DFT-HSE06 run on rhombohedral Sn2TeS3 (space group R-3m) finished: unit cell volume (hexagonal axes) = 941.7 Å³, number of atoms in the cell = 36
DFT-PBEsol run on orthorhombic Sc6Ru5Ge (space group Immm) finished: unit-cell volume (24 atoms) = 388.1 Å³
DFT-PBEsol run on D019 Ti3In finished: volume of the unit cell = 139.7 Å³, number of atoms in the cell = 8
PBE+U run on AgPbFeF6 (space group P-31c) finished: unit cell volume = 299.0 Å³, number of atoms in the cell = 18